DFT results

Crystal  Symmetry  System  Theory  Result
V5O12  P1  -  r2SCAN+U shifted to the HSE06 gap  refractive index n at 25° from [010] (λ = 589 nm) 2.65; refractive index at 36° from [001] at a wavelength of 589 nm 2.77; refractive index at 589 nm in a direction 24° from the a axis 2.84
GaPAs (As content 89.1%)  F-43m  random solid solution  r2SCAN meta-GGA  heat of formation -0.46 eV per atom